Computed values

Formula & Space group & System & Theory & Remark & Result \\
\hline
D019 Mn3Ge & - & - & DFT-r2SCAN & - & formation enthalpy -0.12 eV atom⁻¹ \\
TiTlCsF6 & P312 & - & r2SCAN shifted to the HSE06 gap & - & direct optical absorption onset E_onset at 1 μm⁻¹ 5.33 eV; calculated blueshift of the absorption onset from the bandgap 0.04 eV; direct optical absorption onset E_onset at 10 μm⁻¹ 5.33 eV; absorption coefficient at 589 nm from direct transitions 0.00 per μm; theoretical maximum power conversion efficiency of a 0.5 μm thick solar cell from direct absorption 0.0 % \\
InxGa1−xSe (x = 0.25) & P-6m2 & random alloy & r2SCAN+rVV10 & - & ΔE_mix 10.3 meV atom⁻¹; symmetric Margules parameter W 0.110 eV per shared site; mass density 5.15 g/cc; V/V_Vegard − 1 0.3 % \\
C12H12Na2O14Rb2 & P-1 & - & r2SCAN+rVV10 & - & number of electrons in occupied 2p states per O atom 4.7; VBM-referenced center of mass of the occupied O 2p partial DOS -3.02 eV \\
monoclinic LiV2P3O12 & - & - & r2SCAN+U & - & shortest P–O bond length 1.51 Å; shortest V–O bond length 1.80 Å; shortest Li–O bond length 1.92 Å \\
Ga7Au4Ca3 & C2/m & - & DFT-r2SCAN & - & number of electrons in occupied 5d states per Au atom 9.6; occupied Au 5d band centre relative to E_F -5.32 eV; number of electrons in occupied 4s states per Ga atom 1.3; occupied Ga 4s band centre relative to E_F -6.37 eV; number of electrons in occupied 4p states per Ga atom 2.4; occupied Ga 4p band centre relative to E_F -3.35 eV \\
Ra2P7I & P2_1/m & - & r2SCAN+rVV10 & - & calculated minimum direct band gap 2.16 eV; calculated E_g (with SOC) 2.01 eV \\
RbDy2Cl7 & Pnma & - & r2SCAN+rVV10 & - & VB1–VB2 splitting 0.00 eV \\
LaSbP2 & Cm & (010)-oriented surface, 11.9 Å slab & LAK & - & E_vac − E_CBM 4.23 eV \\
UCuBr6 & C2 & - & r2SCAN+rVV10 & - & total magnetic moment per atom 0.12 Bohr magnetons per atom \\
TiNi2ZnLi2O6 & C2/m & (131)-oriented surface & DFT-r2SCAN & - & surface energy σ 0.89 J/m^2 \\
GaFe2MoN & P4/mmm & - & r2SCAN + spin-orbit coupling & - & μ_orb of N (spins ∥ a) 0.000 Bohr magnetons \\
GaIn4AgSe8 & P-42m & - & DFT-r2SCAN & - & powder SHG coefficient 37.5 pm/V; maximum SHG coefficient d for parallel pump and harmonic polarizations 51.3 pm/V; Miller δ 0.159 pm/V \\
Ca3Zr3WN8 & R-3m & - & DFT-r2SCAN & - & ⟨q_Bader⟩(Ca) 1.47 e; ⟨q_Bader⟩(Zr) 2.34 e; ⟨q_Bader⟩(W) 2.57 e; ⟨q_Bader⟩(N) -1.75 e \\
Sr5V3O13 & P63/m & - & DFT-HSE06 & - & calculated minimum direct band gap 3.51 eV; mass density 4.05 g/cc; decomposition energy (negative if stable) 2 meV atom⁻¹ \\
Sb2S3 (100) [Pnma]/BaMoO4 (001) [I4_1/a] & - & - & r2SCAN+rVV10 with HSE06 band edges & - & valence band offset of the film with respect to the substrate 2.44 eV; conduction band offset of the film with respect to the substrate -1.30 eV \\
La2SrS2F4 & I4/mmm & (001) plane strained biaxially by +1% & DFT-PBEsol & without LO-TO splitting & ω_max(Γ) 373 1/cm \\
AuPClF3 & Pnma & - & r2SCAN+rVV10 & - & number of electrons in occupied 5d states per Au atom 9.5; VBM-referenced center of mass of the occupied Au 5d partial DOS -2.97 eV; number of electrons in occupied 3p states per P atom 1.5; VBM-referenced center of mass of the occupied P 3p partial DOS -7.37 eV; number of electrons in occupied 3p states per Cl atom 5.6; VBM-referenced center of mass of the occupied Cl 3p partial DOS -2.11 eV \\
boron trichloride & P6_3/m & - & PBEsol+D3(BJ) & - & min. optical phonon freq. at Γ (imag. as negative) 40.99 1/cm \\
ZrTiTe4 & P2/m & +2.4% biaxial strain in the (100) plane & r2SCAN+D3(BJ) & - & maximum first-shell bond length around tellurium 2.900 Å; out-of-plane strain normal to (100) -1.361 % \\
InZnAg4 & C2/m & - & DFT-r2SCAN & - & 450 nm reflectance 66 %; 550 nm reflectance 65 %; 633 nm reflectance 78 %; 650 nm reflectance 80 % \\
Ru3Re & P6_3/mmc & (30-31)-oriented surface & DFT-r2SCAN & - & surface energy σ 3.32 J/m^2 \\
GeMg4O5 & I4/mmm & - & HLE17 & - & median optical transition energy E_med 5.157 eV \\
NdS & Fm-3m & - & DFT-r2SCAN & - & volume-normalized absorption cross section of a small nanosphere in water (400–700 nm) 64 μm²/μm³; volume-normalized absorption cross section of a small nanosphere in water (700–1350 nm) 2.1 μm²/μm³ \\